Computed values

We ran r2SCAN+D3 on ε-iron monosilicide and found that its highest Γ-point phonon frequency including LO-TO splitting is 530 cm-1. We ran B3LYP on NiO (Fm-3m) and found that its highest Γ-point phonon frequency including LO-TO splitting is 561 cm-1 and its LO(Γ) frequency is 561 cm-1. As measured, it has a zone-centre LO phonon of 560 cm⁻¹ (298 K, black NiO, infrared). We ran r2SCAN+U, harmonic on spinel LiTi2O4 (Fd-3m) (remark: the same as without the splitting, since it is a metal in r²SCAN+U) and found that its highest Γ-point phonon frequency including LO-TO splitting is 637 cm-1. We ran r2SCAN+D3 on KV4O10 (Cmcm, #63) (remark: the same as without the splitting, since it is a metal in r²SCAN+D3) and found that its highest Γ-point phonon frequency including LO-TO splitting is 1083 cm-1.